## α-B$_{6}$O, nitrogen replacing oxygen (NO)
r2SCAN with HSE06 band edges results
remark: further charges may be stable
ZPL for capture of a valence-band hole (initial charge state -1): 1.54 eV
Franck–Condon shift for hole capture at charge -1: 0.15 eV
average vibrational quantum for hole capture by a center of charge -1: 96 meV
Huang–Rhys factor S (lower bound, hole capture, q = -1): 1.6
PL band maximum ħω_max for radiative capture of a VBM hole in charge state -1: 1.38 eV